DFT results

Compound  Symmetry  Theory  Remark  Result
Mn6NiAs2  P-62m  PBEsol  doubtful; another spin order may be lower  total magnetic moment 1.98 μB per formula unit
Cu2ZnSiTeSe3  Cm  HSE06  -  total magnetic moment 0.00 μB/formula unit
CsNpGeI6  C2  r2SCAN+U  -  total magnetization 4.00 μB per formula unit
CsCl-type LaAg  Pm-3m  PBE  -  net moment per formula unit 0.00 μB